First-principles data

Task: estimate the r²SCAN result for Li2CdSiO4 (#121).
Answer: volume of the conventional unit cell (16 atoms) 171.4 Å³

Task: estimate the PET-OMAD-S (machine-learned potential) result for Pd3Pt2Ag3 (#38).
Answer: volume of the conventional unit cell 245.2 Å³ and number of atoms in the cell 16

Task: estimate the GGA-PBE result for Sc2RuIn (#123).
Answer: volume of the conventional unit cell 78.60 Å³, number of atoms in the cell 4 and volume per atom 19.65 Å³

Task: estimate the HSE06+D3 result for Co2Al5 (P63/mmc).
Answer: volume of the conventional unit cell 359.0 Å³ and number of formula units Z 4

Task: estimate the GGA-PBE result for PdPb5Bi4 (#82).
Answer: volume of the conventional unit cell 1268 Å³ and number of formula units Z 4

Q: What does r²SCAN give for SnSi3 (P-4m2)?
A: The volume of the conventional unit cell is 93.71 Å³, the number of atoms in the cell is 4 and the volume per atom is 23.43 Å³.

Task: estimate the r²SCAN result for CrAg (#129).
Answer: volume of the conventional unit cell (Z = 24) 732.0 Å³

Q: What does AM05 give for PbZnTe2 (P63mc)?
A: The volume of the conventional unit cell is 295.4 Å³ and the number of formula units Z is 2.

Q: What does SevenNet-0+D3(BJ) (machine-learned potential) give for Cd5HgO6 (#12)?
A: The volume of the conventional unit cell (24 atoms) is 325.7 Å³.

Q: What does SevenNet-l3i5 (machine-learned potential) give for LiNbS3 (#161)?
A: The volume of the conventional unit cell (hexagonal axes, 30 atoms) is 589.4 Å³.

Task: estimate the r²SCAN result for Y2UO6 (#71).
Answer: volume of the conventional unit cell (Z = 2) 224.6 Å³

Q: What does r2SCAN+rVV10 give for Na3La2Sb3 (#166)?
A: The volume of the conventional unit cell (hexagonal axes, Z = 3) is 709.7 Å³ and the volume per atom is 29.57 Å³.

Q: What does GGA-PBEsol give for Ba3Sc4O9 (#148)?
A: The volume of the conventional unit cell (hexagonal axes, Z = 3) is 680.2 Å³.

Q: What does MACE-MPA-0 (machine-learned potential) give for MgHg2ZnO4 (Pmmm)?
A: The volume of the conventional unit cell is 104.4 Å³ and the number of formula units Z is 1.

Q: What does r²SCAN give for PdBe4Cd (F-43m)?
A: The volume of the conventional unit cell is 258.7 Å³, the number of atoms in the cell is 24 and the volume per atom is 10.78 Å³.

Q: What does HSE06+D3 give for BaSrTeSe (R3m)?
A: The volume of the conventional unit cell (hexagonal axes) is 419.0 Å³ and the number of atoms in the cell is 12.

Q: What does r2SCAN+U give for ReO3-type tungsten(VI) oxide?
A: The volume of the conventional unit cell is 54.76 Å³, the number of atoms in the cell is 4 and the volume per atom is 13.69 Å³.

Task: estimate the r2SCAN+rVV10 result for NaV3Se4 (#12).
Answer: volume of the conventional unit cell 304.0 Å³ and number of formula units Z 2

Task: estimate the GGA-PBEsol result for Cs3TlCd2Ti2O8 (P-4).
Answer: volume of the conventional unit cell 308.9 Å³ and number of atoms in the cell 16

Task: estimate the r²SCAN result for In4BiSb2Se (#121).
Answer: volume of the conventional unit cell 574.5 Å³ and number of formula units Z 2

Q: What does GGA-PBEsol give for RuCu2Al4 (#65)?
A: The volume of the conventional unit cell (Z = 2) is 199.0 Å³.

Task: estimate the r²SCAN result for Ti5Ge2Sb2 (#64).
Answer: volume of the conventional unit cell 648.4 Å³ and number of atoms in the cell 36

Task: estimate the HSE12 result for Ru2AlGa (#123).
Answer: volume of the conventional unit cell 52.73 Å³ and number of formula units Z 1

Task: estimate the r2SCAN+rVV10 result for RbTlAgBr6 (#5).
Answer: volume of the conventional unit cell (18 atoms) 632.0 Å³

Q: What does r²SCAN give for Ti5ZnSb3 (P63/mcm)?
A: The volume of the conventional unit cell is 318.2 Å³ and the number of formula units Z is 2.

Task: estimate the r²SCAN result for CuCdAlSe3 (Cm).
Answer: volume of the conventional unit cell (12 atoms) 285.8 Å³

Q: What does SevenNet-l3i5 (machine-learned potential) give for LaPtZnAl2 (#107)?
A: The volume of the conventional unit cell is 202.5 Å³ and the number of formula units Z is 2.

Q: What does r2SCAN+rVV10 give for Ba12Pt5Au (#12)?
A: The volume of the conventional unit cell is 1624 Å³ and the number of formula units Z is 2.

Task: estimate the r²SCAN result for Au2B2SeS3 (#5).
Answer: volume of the conventional unit cell (16 atoms) 267.7 Å³ and volume per atom 16.73 Å³

Q: What does LDA give for W4S3Se4Te (#8)?
A: The volume of the conventional unit cell (24 atoms) is 468.5 Å³ and the volume per atom is 19.52 Å³.

Q: What does GGA-PBE give for Y2FeGa6 (#225)?
A: The volume of the conventional unit cell (Z = 4) is 660.2 Å³.

Q: What does r²SCAN give for Mg6Ga5Al (#71)?
A: The volume of the conventional unit cell is 443.1 Å³, the number of formula units Z is 2 and the volume per atom is 18.46 Å³.